First-principles data

formula; symmetry; system; method; result
CsLiCoSe2; I-4m2; -; r2SCAN+rVV10; "mean net atomic charge of Cs from Bader analysis 0.79 e; mean net atomic charge of Li from Bader analysis 0.87 e; mean net atomic charge of Co from Bader analysis 0.72 e; mean net atomic charge of Se from Bader analysis -1.18 e"
Ga₂Te₅; I4/m, No. 87; -; r2SCAN+rVV10; "electron eff. mass (ab plane) 0.25 m_0; electron effective mass along the c axis 0.17 m_0"
As₂Ba₃Mn₂Te₂; Pnma, No. 62; (110) surface plane; r2SCAN+rVV10; surface energy 0.62 J m-2
Cu₂Mn; P2₁/m, No. 11; -; r²SCAN; total magnetic moment per atom 0.00 Bohr magnetons per atom
CuSe₂Sr; Cmcm, No. 63; under biaxial strain of +1.2% in the (001) plane; SevenNet-l3i5 (machine-learned potential); volume 27.2 Å3/atom
MnO₆PtSb; Pc, No. 7; -; r2SCAN+U; "elastic stiffness constant C11 245 GPa; elastic stiffness constant C12 183 GPa; elastic stiffness constant C13 181 GPa; elastic stiffness constant C22 241 GPa; elastic stiffness constant C23 178 GPa; elastic stiffness constant C33 430 GPa"
BrHgLaO₂; P2₁/m, No. 11; -; r²SCAN; "Br quadrupolar coupling magnitude 73.7 MHz; position of the highest-frequency peak in the bromine NQR spectrum 37.6 MHz"
Zr4PtAg; P4/mmm; Ni substituting for Pt, 1 in 4; GGA-PBEsol; ΔE_sub 1.29 eV